DFT results

NbFeSr2O6 (No. 14)
functional: r2SCAN+rVV10
remark: not the ground state; doubtful
electron effective mass: 0.76 electron masses